Task: estimate the DFT-r2SCAN result for In2NbTi3 (P-3m1).
Answer: first-neighbor distance r(Ti–In) 2.79 angstrom and first-neighbor distance r(Ti–Nb) 2.88 angstrom

Task: estimate the r²SCAN+rVV10 result for Sn(BF4)F (Cc).
Answer: first-neighbor distance r(B–F) 1.38 angstrom and first-neighbor distance r(Sn–F) 2.09 angstrom

Q: What does DFT-r2SCAN give for CuNaS3Th (Cmcm)?
A: The first-neighbor distance r(Cu–S) is 2.30 angstrom, the first-neighbor distance r(Th–S) is 2.78 angstrom and the first-neighbor distance r(Na–S) is 2.98 angstrom.

Q: What does r²SCAN+U give for Rb5LiNiSi2O8 (C2/c)?
A: The first-neighbor distance r(Si–O) is 1.62 angstrom, the first-neighbor distance r(Ni–O) is 1.90 angstrom, the first-neighbor distance r(Li–O) is 1.93 angstrom and the first-neighbor distance r(Rb–O) is 2.78 angstrom.

Task: estimate the r²SCAN+rVV10 result for C20H14N2 (P-1).
Answer: first-neighbor distance r(C–H) 1.08 angstrom, NN C–C separation 1.21 angstrom and first-neighbor distance r(C–N) 1.33 angstrom

Task: estimate the DFT-r2SCAN result for Cu2Ti3Zr2 (R3m).
Answer: first-neighbor distance r(Ti–Cu) 2.47 angstrom and first-neighbor distance r(Zr–Cu) 2.77 angstrom

Q: What does DFT-r2SCAN give for MgPt4Y2Zn3 (P-4m2)?
A: The first-neighbor distance r(Pt–Zn) is 2.46 angstrom, the first-neighbor distance r(Mg–Pt) is 2.63 angstrom and the first-neighbor distance r(Y–Zn) is 3.09 angstrom.

Task: estimate the r²SCAN+U result for Sc3MoO7 (C2221).
Answer: first-neighbor distance r(Mo–O) 1.88 angstrom and first-neighbor distance r(Sc–O) 2.07 angstrom

Q: What does r²SCAN+rVV10 give for C16H19NO2 (C2)?
A: The first-neighbor distance r(H–N) is 1.04 angstrom, the first-neighbor distance r(C–H) is 1.08 angstrom, the first-neighbor distance r(C–O) is 1.25 angstrom and the NN C–C separation is 1.39 angstrom.

Task: estimate the DFT-r2SCAN result for NaRhUS3 (Cmcm).
Answer: first-neighbor distance r(Rh–S) 2.32 angstrom, first-neighbor distance r(U–S) 2.69 angstrom and first-neighbor distance r(Na–S) 3.00 angstrom

Q: What does DFT-r2SCAN give for LaMo6S8 (R-3)?
A: The first-neighbor distance r(Mo–S) is 2.40 angstrom and the first-neighbor distance r(La–S) is 2.82 angstrom.

Task: estimate the DFT-r2SCAN result for LaO6PuSr2 (P21/c).
Answer: first-neighbor distance r(Pu–O) 2.13 angstrom, first-neighbor distance r(La–O) 2.38 angstrom and first-neighbor distance r(Sr–O) 2.50 angstrom